DFT results

We ran r²SCAN on MgInAl (C2/m) and found that its ε_2 at 0.5 eV excluding the intraband (Drude) term is 116, its ε_2 at 0.75 eV excluding the intraband (Drude) term is 70, its ε_2 at 1 eV excluding the intraband (Drude) term is 69, its ε_2 at 1.25 eV excluding the intraband (Drude) term is 61, its ε_2 at 1.5 eV excluding the intraband (Drude) term is 32 and its ε_2 at 2 eV excluding the intraband (Drude) term is 17.